Computed values

Formula	Method	Remark	Result
L12 ScRh₃ (100)/monoclinic NdSe₂ (100) interface	r2SCAN+rVV10	this method failed a lab check: work of separation	work per unit area to separate the interface into two free surfaces 2.11 J/m^2
orthorhombic ZrGe₂ (010)/CsCl-type HoMg (100) interface	r2SCAN+rVV10	-	work per unit area to separate the interface into two free surfaces 3.68 J/m^2; shortest interatomic distance across the interface 2.95 angstrom; contact potential difference Φ(film) − Φ(substrate) 2.26 eV